Within MACE-MPA-0 (machine-learned potential), Cs₂RbNi₃H₉ (R3̄m, No. 166) is found to have a unit cell volume (hexagonal axes, Z = 3) of 611.9 Å³ and a volume per atom of 13.60 Å³.
Within HISS, Ta₃Cu₂ (I4/mmm, No. 139) is found to have a unit cell volume (Z = 2) of 156.2 Å³.
Al3B3N4P2 (P3m1) was studied in r²SCAN+rVV10, where its unit cell volume equals 126.7 Å³, its number of formula units Z equals 1 and its volume per atom equals 10.56 Å³.
Within HSE03, TiMo (Fd-3m) is found to have a unit cell volume of 252.0 Å³ and a number of formula units Z of 8.
pyrite-type PbO2 (Pa-3) was studied in r2SCAN, where its unit cell volume equals 154.6 Å³ and its number of atoms in the cell equals 12.
Zr13N15 (P-1) was studied in r2SCAN, where its unit cell volume equals 355.6 Å³ and its number of formula units Z equals 1.
Within r²SCAN+rVV10, Sn₂S₃Te (P3m1, No. 156) is found to have a unit cell volume (6 atoms) of 151.9 Å³ and a volume per atom of 25.31 Å³.
Al2B3N4P (Cm) was studied in rev-vdW-DF2, where its unit cell volume equals 222.5 Å³ and its number of formula units Z equals 2.
Within r2SCAN, ZrAl₂Ga (I4/mmm, No. 139) is found to have a unit cell volume of 139.6 Å³ and a number of atoms in the cell of 8.
Within r2SCAN, TaV₃Mn₄ (Pmmm, No. 47) is found to have a unit cell volume (8 atoms) of 108.7 Å³.
FeCoAs4 (P2/m) was studied in r2SCAN, where its unit cell volume equals 91.86 Å³ and its number of formula units Z equals 1.
Cs₃MoF₇ (P4/mbm, No. 127) was studied in r²SCAN+U, where its unit cell volume equals 461.3 Å³ and its number of atoms in the cell equals 22.
Within PBEsol, TiTaGe2Si2 (C2) is found to have a unit cell volume (Z = 2) of 178.6 Å³ and a volume per atom of 14.88 Å³.
Within PET-OMAD-S+D3(BJ) (machine-learned potential), S (P21/c) (remark: doubtful: it relaxed to a cell whose proportions differ from the given one's by over 8%) is found to have a unit cell volume (28 atoms) of 581.4 Å³.
Ti (Fm3̄m, No. 225) was studied in PBEsol, where its unit cell volume (4 atoms) equals 67.07 Å³.
Within optB88-vdW, TiNiCuAl (P6̄m2, No. 187) is found to have a unit cell volume of 109.7 Å³ and a number of atoms in the cell of 8.